With HSE06 hybrid DFT, we obtain for B3 BeSe a total magnetic moment per atom of 0.00 μ_B/atom.
Calculations on IrSrO$_{4}$ (Pbcm) with r2SCAN meta-GGA yield a total magnetic moment per atom of 0.00 μ_B/atom.
Calculations on InAlAs2 (Pna21) with HSE06 hybrid DFT yield a total magnetic moment per atom of 0.00 μ_B/atom.
Calculations on PdCd2In (F-43m) with r2SCAN meta-GGA yield a total magnetic moment per atom of 0.00 μ_B/atom.
With DFT (PBEsol), we obtain for NiCoSc$_{6}$ (Pmmm) (ε_[010] = +2.4%, uniaxial) a total magnetic moment per atom of 0.08 μ_B/atom.
Calculations on GeVS$_{2}$ (P6$_{3}$/mmc) with r2SCAN meta-GGA yield a total magnetic moment per atom of 0.00 μ_B/atom.
Calculations on a (100) slab of CoScH$_{3}$ (Cmcm) (thickness t = 5.2 Å) with HSE06 hybrid DFT yield a total magnetic moment per atom of 0.33 μ_B/atom.
Calculations on Ba3SrOs2O9 (P-3m1) with r2SCAN meta-GGA yield a total magnetic moment per atom of 0.00 μ_B/atom.
With r2SCAN meta-GGA, we obtain for Ir$_{3}$CeSi$_{2}$ (Imma) a total magnetic moment per atom of 0.14 μ_B/atom.
Calculations on Fe$_{7}$MnTa$_{4}$Hf$_{4}$ (P-43m) with r2SCAN meta-GGA yield a total magnetic moment per atom of 0.21 μ_B/atom.
With r2SCAN+rVV10, we obtain for scrutinyite (PbO$_{2}$) a total magnetic moment per atom of 0.00 μ_B/atom.
Calculations on Na4Ag3Br8 (C2/m) with r2SCAN+rVV10 yield a total magnetic moment per atom of 0.02 μ_B/atom.
With r2SCAN meta-GGA, we obtain for Ir$_{5}$RhV$_{2}$ (Amm2) a total magnetic moment per atom of 0.00 μ_B/atom.
With r2SCAN+U+rVV10, we obtain for C$_{3}$H$_{7}$NNiO$_{7}$ (P2$_{1}$2$_{1}$2$_{1}$) a total magnetic moment per atom of 0.00 μ_B/atom.
Calculations on CrC$_{2}$ (P6/mmm) (with the lattice vectors of CrB$_{2}$) with DFT-LDA yield a total magnetic moment per atom of 0.51 μ_B/atom.
Calculations on Fe2Ga3 (P-3m1) with r2SCAN meta-GGA (remark: the magnetic order is undecided) yield a total magnetic moment per atom of 0.00 μ_B/atom.
Calculations on Fe6InGa3Al2 (Cm) with DFT (PBEsol) yield a total magnetic moment per atom of 0.84 μ_B/atom.
Calculations on Sr4BiSe2 (Cmcm) with r2SCAN+rVV10 yield a total magnetic moment per atom of 0.00 μ_B/atom.
With r2SCAN meta-GGA, we obtain for GaTiY (P4/nmm) a total magnetic moment per atom of 0.72 μ_B/atom.
Calculations on SnSrRb$_{2}$O$_{4}$ (I-4) with HSE06 hybrid DFT yield a total magnetic moment per atom of 0.00 μ_B/atom.
With r2SCAN meta-GGA, we obtain for Fe$_{17}$Mn$_{12}$ (I-43m) a total magnetic moment per atom of 1.58 μ_B/atom.
With r2SCAN+rVV10, we obtain for Zn$_{3}$O$_{2}$S (P6$_{1}$) a total magnetic moment per atom of 0.00 μ_B/atom.
Calculations on the (110) surface of MnCoPtGa (F-43m) (4.2 Å film) with DFT (PBEsol) yield a total magnetic moment per atom of 1.25 μ_B/atom.
Calculations on MnCaO$_{2}$ (P4/mmm) ((1+1) SL) with PBEsol+U (remark: not the ground state) yield a total magnetic moment per atom of 1.25 μ_B/atom.